First-principles data

| compound | symmetry | system | method | Seebeck coefficient without doping at 900 K [μV/K] |
|---|---|---|---|---|
| Zr2Ni2InBi | I-42d | temperature: 900, bands: hse06 | Boltzmann transport at a constant relaxation time (r²SCAN's bands fitted to HSE06's, with spin-orbit coupling) | -147 |
| In3S2 | C2/m | temperature: 900, bands: hse06 | Boltzmann transport at a constant relaxation time (r²SCAN's bands fitted to HSE06's, with spin-orbit coupling) | -209 |